Compound, Space group, Case, Functional, Remark, Result
rhombohedral Fe6C3N2, "R-3m, no. 166", at 6 GPa, r²SCAN, -, lattice constant a 3.157 Å; lattice constant c 33.80 Å; density 6.815 g/cm³; mean distance to the nearest neighbour 1.820 Å; shortest distance from C to its first shell of neighbours 1.823 Å; longest distance from C to its first shell of neighbours 1.988 Å
tetragonal TiMo2Mn2Ru4Zn2Sb, "I4/mmm, no. 139", "double counting: fixed, bands: pbesol, kelvin: 600", PBEsol+DMFT at 600 K with a fixed double counting, -, "magnetic ions' share of the states at the poorer edge of the gap by DMFT, taken as 0 if there is no gap or a wide band sets it 0.00 %"
triclinic C14H11ClF3N, "P-1, no. 2", -, r²SCAN+rVV10 shifted to the HSE06 gap, -, theoretical onset above band gap 0.14 eV; onset of direct absorption at 10 per μm 3.29 eV; direct absorption at 589 nm 0.00 per μm; efficiency of an ideal solar cell 0.5 μm thick by direct absorption 3.8 %
monoclinic Cu21OTe16, "Pm, no. 6", -, r²SCAN, -, bulk modulus 47 GPa
tetragonal BaLa2PtO5, "P4/mbm, no. 127", "fluorine substitutional on oxygen (F_O), site 2b at 0 0 0.5", r²SCAN with HSE06 band edges, -, unpaired electrons (charge +1) 0.00; unpaired electrons (charge 0) 1; unpaired electrons (charge -1) 0.00
triclinic SrSi7P10, "P1, no. 1", "sulfur substitutional on phosphorus (S_P), site 1a at 0.55 0.16 0.91", HSE06, -, transition level above valence band (+1/0) 1.34 eV; transition level below conduction band (+1/0) 0.02 eV
trigonal Na3Ca(BO3)2, "P-3m1, no. 164", -, HSE06, -, theoretical band gap 0.00 eV
NiSe, -, "(0001) thin film, about 8 Å thick, with S for the outermost Se", GGA-PBEsol, -, theoretical band gap 0.00 eV
A15 Nb3Al, "Pm-3n, no. 223", -, r²SCAN, has imaginary modes; without LO-TO splitting, highest zone-center phonon frequency 297 cm⁻¹
tetragonal InPTe4, "P-42c, no. 112", -, r²SCAN+rVV10, -, mean electron effective mass 0.51 electron masses
orthorhombic Y4As3Te, "Pmmm, no. 47", -, r²SCAN+rVV10, -, width of hyperbolic range 0.00 eV; mean interband ε2 from 800 to 2500 nm 1.8
orthorhombic Mg2PaPuO8, "Cmmm, no. 65", -, r²SCAN, -, hole mass (along a) 0.53 m_e; hole mass (along c) 6.2 m_e
Ta3N5, Cmcm, "Si on Ta's site, site 8f at 0 0.13 0.56", r²SCAN with HSE06 band edges, further charges may be stable, transition level above valence band (+3/-1) 0.98 eV; transition level below conduction band (+3/-1) 1.26 eV
triclinic NaZnHP2O7, "P-1, no. 2", -, r²SCAN, -, quadrupole coupling size (Zn) 6.39 MHz; highest NQR line (Zn) 1.81 MHz; field gradient Vzz (H) 1.50 ×10²¹ V/m²; field gradient's asymmetry (H) 0.22; quadrupole coupling size (H) 0.103 MHz; highest NQR line (H) 0.083 MHz
Mg2VO3, C2/m, temperature: 300, HSE06, -, share of the heat-carrying phonons' scattering that is by four-phonon collisions at 300 K by the Boltzmann equation in HSE06 5.4 %; free path beyond which half of the heat is carried at 300 K by the Boltzmann equation in HSE06 54.3 nm; rise in the lattice thermal conductivity in HSE06 at 300 K with one isotope of each element 3.84 %
tetragonal Y2AgAu3Al4(001) surface, "P-4m2, no. 115", half a layer of AgAu termination above Al, r²SCAN, -, work function 4.12 eV
tetragonal Hf2Pd2InBi, "I-42d, no. 122", -, HSE06 with spin–orbit coupling, -, undoped Seebeck coefficient with scattering by density of states (300 K) -534 μV/K; undoped Seebeck coefficient with scattering by density of states (600 K) -216 μV/K; undoped Seebeck coefficient with scattering by density of states (900 K) -137 μV/K
Hf4NbSe5Te5, P3m1, -, rev-vdW-DF2, -, formation energy -0.97 eV per atom
UHg2, P6/mmm, +2.4% biaxial strain in the (0001) plane, MACE-MPA-0 (machine-learned potential), -, "energy relative to the unstrained cell 12.39 meV/atom; mean in-plane stress, positive in tension 3.352 GPa"
tetragonal YV2Ge2, "I4/mmm, no. 139", -, r²SCAN, -, net magnetic moment 0.00 μB per atom
orthorhombic La2RhAl, "Amm2, no. 38", -, r²SCAN, -, wavelength (dip in reflectance) 400 nm; reflectance (dip in reflectance) 49 %
orthorhombic YAu2Al5, "Immm, no. 71", -, r²SCAN, -, "electrons per atom (filled shells, Y 4d) 2.0; band centre from the Fermi level (filled shells, Y 4d) -2.85 eV; electrons per atom (filled shells, Au 5d) 9.5; band centre from the Fermi level (filled shells, Au 5d) -6.45 eV; electrons per atom (filled shells, Al 3p) 2.3; band centre from the Fermi level (filled shells, Al 3p) -4.18 eV"
Ca3GeO0.5N0.5, Pm-3m, random alloy, r²SCAN, -, formation energy -1.32 eV per atom
Bi3ReO8, Ia-3, -, HSE06, -, volume 14.2 Å³ per atom